compound & symmetry & functional & effective density of valence states at 300 K [per cm³] & distance to the next valence band of its spin [eV] & distance to the valence top of the other spin [eV] \\
\hline
BaAm(PO4)2 & C2/c & DFT (r2SCAN) & 6.5e+20 & 0.00 & 0.48 \\